First-principles data

Formula	Space group	Case	Theory	Copper heat of solution [eV]	Enthalpy of dissolution per Cu atom at saturation [eV]	Change in supercell volume due to one Cu atom [Å3]	Excess of the dissolution enthalpy at saturation over its element-referenced value [eV]
Zr2Ta2C3N	R-3m	Cu in dilute solid solution	r²SCAN	2.06	2.06	-1.2	0.00
ScTiCN	P4/mmm	dilute Cu solute	r²SCAN	1.88	2.12	11.6	0.24
ReOsB3	P6_3mc	Cu in dilute solid solution	r²SCAN	2.62	2.62	-0.7	0.00